DFT results

Formula  Space group  Case  Theory  Remark  Result  observed
Bi13Ni4I6  Immm  -  r2SCAN+rVV10  -  density 8.48 g cm⁻³; E_hull (compound itself excluded from the hull) 1 meV atom⁻¹; E_coh 2.86 eV/atom; DOS at the Fermi level 0.27 per eV per atom  -
cubic KTO  -  +2.4% (001) biaxial strain  r2SCAN meta-GGA  -  density 6.707 g cm⁻³; mean NN distance 2.181 angstrom; d_min(Ta–first shell) 1.982 angstrom; longest Ta bond length in the first coordination shell 2.046 angstrom; out-of-plane strain normal to (001) -0.818 %  unstrained KTaO3 (cubic, Pm-3m): density 7.015 g/cm³ (single crystal)
CaSrSi  Pnma  -  the study of doping limits (r2SCAN, against HSE06's band edges)  -  p-type doping limit above the VBM -0.26 eV; CBM energy minus n-type Fermi-level pinning energy -0.76 eV  -
AcBiO3  P4/nmm  -  r2SCAN+rVV10  -  modulus of rigidity 35 GPa; tensile modulus 90 GPa  -
antiperovskite Sr3NSb  Pm-3m  -  PBE+D3(BJ)  -  volume per atom 27.7 Å^3/atom  -
ZnPtSi  Pnma  -  r2SCAN meta-GGA  -  magnetic moment 0.00 μB per atom  -
Ni2Mn2O5(OH)3  P1  -  r2SCAN+rVV10  -  E_form -1.50 eV/atom  -
SrSb2S4  R-3m  -  r2SCAN, of the electrons alone, at long wavelengths  -  birefringence 0.738; index of refraction 3.115  -
Tl2BrF  I-4m2  -  rev-vdW-DF2  -  density 7.20 g cm⁻³  -
CdClF  P213  -  HSE06 hybrid DFT  -  theoretical E_gap 4.46 eV  -
VTa2N3  P-6m2  -  r2SCAN meta-GGA  doubtful: it includes the strain energy of another functional's geometry  E_form -1.31 eV/atom  -
Hf2CSn  P63/mmc  using the Nb2CSn cell parameters  r2SCAN meta-GGA  -  density of states within about 0.2 eV of the Fermi energy 0.298 states/eV per atom  -
SnGeF4  P21  -  optB86b-vdW  -  volume per atom 16.6 Å^3/atom  -
SnIn2  Fm-3m  -  DFT (PBEsol)  -  E_form 0.06 eV/atom  -
Mn6Lu5C9  I-43m  double counting: fixed, kelvin: 600  PBEsol+DMFT at 600 K with a fixed double counting, paramagnetic  -  theoretical paramagnetic-phase band gap from dynamical mean-field theory 0.0 eV; DMFT quasiparticle mass enhancement m*/mb 1.3; DMFT Sommerfeld coefficient Cel/T per formula unit 18.6 mJ/(mol K²); largest PM-state long-lived site magnetic moment along one axis calculated with DMFT 0.3 μ_B; max. local √⟨m_z²⟩ (DMFT) 1.97 μ_B  -
Sm2NiIrO6  P21/c  -  HSE06 hybrid DFT  4f levels left out  theoretical Eg^dir 1.27 eV  -